[r2SCAN+U] Cr1 F6 Fr2 Li1 [#164]: paramagnetic Curie–Weiss temperature = -0.36 K
[DFT-r2SCAN] As1 Ba1 Co2 Ge1 [#107] (remark: The state that began with all its spins parallel has moments of quite other sizes, and lies 30 meV per spin above this order in r2SCAN, which is far less than in the model. So its spins don't follow the model, and none of these values can be relied on): paramagnetic Curie–Weiss temperature = -440 K
[DFT-r2SCAN] Co2 Y1 Zr1 [#38] (remark: With all its spins parallel, the crystal lies 7.4 meV per spin above this order in r2SCAN, which is far less than in the model. So its spins don't follow the model, and none of these values can be relied on): paramagnetic Curie–Weiss temperature = 419 K
[DFT-r2SCAN] Br8 Co2 K1 Pb1 [#148]: paramagnetic Curie–Weiss temperature = 63 K